Computed values

Within HSE06 with spin–orbit coupling, lead oxide (PbO2) (Pnma, no. 62) is found to have a CBM effective mass of 0.13 mₑ.
Within r2SCAN+rVV10, mercury ruthenium chloride (HgRuCl6) (C2/m, no. 12) is found to have a CBM effective mass of 11.00 mₑ.
Within GAM, Na2GeN2 (I4/mmm, no. 139) is found to have a CBM effective mass of 0.31 mₑ.
Within r²SCAN, TaNiGa (F-43m) is found to have a CBM effective mass of 0.39 mₑ.
Pb6Ca4As6O24BrCl (P-3, no. 147) was studied in GGA-PBEsol, where its CBM effective mass equals 1.00 mₑ.
sodium yttrium bismuth oxide (NaYBi2O6) (R3, no. 146) was studied in HSE, where its CBM effective mass equals 0.47 mₑ.
Within HSE, TiSi3O8 (P3m1, no. 156) (remark: doubtful) is found to have a CBM effective mass of 4.42 mₑ.
CH4MoN2O4 (P2/c, no. 13) was studied in r2SCAN+rVV10, where its CBM effective mass equals 7.00 mₑ.
Mg5S3Se2 (Cm) was studied in BLYP, where its CBM effective mass equals 0.23 mₑ.
Within r2SCAN+rVV10, C12H12Br6N6Re (P-1, no. 2) is found to have a CBM effective mass of 21.00 mₑ.
CsN3H8 (C2221, no. 20) was studied in r2SCAN+rVV10, where its CBM effective mass equals 0.47 mₑ.
Within GGA-PBEsol, ScIn2AlN4 (Pmm2) is found to have a CBM effective mass of 0.16 mₑ.
Within r2SCAN+rVV10, CsRbAgSb (Ama2) is found to have a CBM effective mass of 0.59 mₑ.
Within r²SCAN, AcLaO2Se (I4mm, no. 107) is found to have a CBM effective mass of 0.72 mₑ.
Cu2Rb2STe (Amm2, no. 38) was studied in r²SCAN, where its CBM effective mass equals 0.37 mₑ.
Within r²SCAN, indium gallium aluminum sulfide (InGaAl2S6) (R3, no. 146) is found to have a CBM effective mass of 0.20 mₑ.
Rb2TlNpS4 (P2/m) was studied in r2SCAN+rVV10, where its CBM effective mass equals 4.20 mₑ.
SrLiTeI (R-3m, no. 166) was studied in r2SCAN+rVV10, where its CBM effective mass equals 0.54 mₑ.
CS14 (R-3m, no. 166) (at 3 GPa) was studied in mBEEF (remark: doubtful), where its CBM effective mass equals 2.05 mₑ.
ZnFeSi4O10 (P4/ncc) was studied in r2SCAN+U, where its CBM effective mass equals 0.86 mₑ.
cesium lanthanum cerium sulfide (Cs2LaCeS4) (P2/m, no. 10) was studied in r2SCAN+rVV10, where its CBM effective mass equals 0.68 mₑ.
Within r2SCAN+rVV10, Sn4GeSe5 (I4, no. 79) is found to have a CBM effective mass of 0.18 mₑ.
TiCs2Br5I (I4mm, no. 107) was studied in HSE (remark: doubtful), where its CBM effective mass equals 2.25 mₑ.
Within r²SCAN, GaPb2O3Br (P4/nmm, no. 129) (at 9 GPa) is found to have a CBM effective mass of 0.32 mₑ.
aluminum americium bromide (Al2AmBr8) (P2/c, no. 13) was studied in r2SCAN+rVV10, where its CBM effective mass equals 0.43 mₑ.
BiBaAsO6 (P312, no. 149) was studied in r²SCAN, where its CBM effective mass equals 0.55 mₑ.
SrHfIrAl intermetallic (F-43m, no. 216) was studied in GGA-PBEsol, where its CBM effective mass equals 0.76 mₑ.
Within r2SCAN+rVV10, CaB2O(OH)6·2H2O (P-1, no. 2) is found to have a CBM effective mass of 0.57 mₑ.
C13H10Br2N2O (P21212, no. 18) was studied in r2SCAN+rVV10, where its CBM effective mass equals 4.10 mₑ.
rubidium beryllium scandium selenide (RbBeScSe3) (Cmcm, no. 63) was studied in r2SCAN+rVV10, where its CBM effective mass equals 0.79 mₑ.
Within r2SCAN+D3(BJ), CuAsS2 (Pnma, no. 62) is found to have a CBM effective mass of 0.42 mₑ.
Within optPBE-vdW, potassium ruthenium oxide (KRuO3) (P21/c, no. 14) (remark: doubtful: the gap is so narrow that the bands may be inverted) is found to have a CBM effective mass of 4.63 mₑ.